First-principles data

With HSE06, we obtain for a Mg substitutional on Y in Y₃TaO₇ in No. 20 (Wyck. 8c, x/a = 0.23, y/b = 0.27, z/c = 0.26) a (3+/2+) thermodynamic transition level above the valence band edge of 0.73 eV, a (3+/2+) thermodynamic transition level below the conduction band edge of 4.41 eV, a (2+/+) thermodynamic transition level above the valence band edge of 1.00 eV, a (2+/+) thermodynamic transition level below the conduction band edge of 4.14 eV, a (+/−) thermodynamic transition level above the valence band edge of 1.11 eV and a (+/−) thermodynamic transition level below the conduction band edge of 4.03 eV. With r²SCAN+U, we obtain for Ni₃TeO₆ in No. 146 an incompressibility of 182 GPa. Calculations on La₈As₃Se₄ in No. 12 with r²SCAN+rVV10 yield a plasma frequency of 2.50 eV, a root-mean-square Fermi velocity of 4.00 ×10⁵ m/s, a product of electrical resistivity ρ and carrier mean free path λ of 34.5 ×10⁻¹⁶ Ω m², a min. plasma freq. of 2.40 eV, a maximum plasma frequency of 2.61 eV and a ρλ product along the best axis of 32.1 ×10⁻¹⁶ Ω m². Calculations on the (101) facet of C₁₂H₂₄Br₂FeN₂₄O₆ in No. 2 (outermost layer H, subsurface HBr (out of HNBr), C, CH, 2 N (out of HN₂), 3 N (out of 4 N) and N, from the bulk band edges) with r²SCAN+rVV10 yield a surface ionization potential of 5.04 eV.